Computed values

When schafarzikite-type MnSb2O4 is calculated with r2SCAN, the total spin moment per formula unit is 0.00 μB.
When MnRh3O8 (space group R-3m) is calculated with r²SCAN+rVV10 (remark: doubtful), the total spin moment per formula unit is 0.01 μB.
We ran r2SCAN on Mn6GaGe (space group P-6m2) and found that its total spin moment per formula unit is 5.78 μB.
When CsVS2 (space group I-42d) is calculated with r2SCAN, the total spin moment per formula unit is 2.0 μB.
When CrUO6 (space group C2/c) is calculated with r²SCAN+U, the total spin moment per formula unit is 0.00 μB.
We ran r2SCAN on Sc5ZnIn4 (space group P4/mmm) and found that its total spin moment per formula unit is 0.00 μB.
When KAuGa3 (space group I4mm) is calculated with r²SCAN+rVV10, the total spin moment per formula unit is 0.00 μB.
We ran r2SCAN on Ba2GdRuO6 (space group Fm-3m) and found that its total spin moment per formula unit is 0.00 μB.